First-principles data

With r2SCANh, we obtain for BiNbReO6 in R3 a conventional cell volume (hexagonal axes) of 373.4 Å³, a number of atoms in the cell of 27 and a volume per atom of 13.83 Å³.
Calculations on tetragonal YZrSb in P4/nmm, #129 with PET-MAD-S 1.6 (machine-learned potential) yield a conventional cell volume (Z = 2) of 153.7 Å³ and a volume per atom of 25.61 Å³.
With r2SCAN+rVV10, we obtain for rhombohedral Ca2PI in R-3m, #166 a conventional cell volume (hexagonal axes, 12 atoms) of 350.8 Å³.
Calculations on CdZrF6 in R-3 with r2SCAN+rVV10 yield a conventional cell volume (hexagonal axes, 24 atoms) of 358.8 Å³.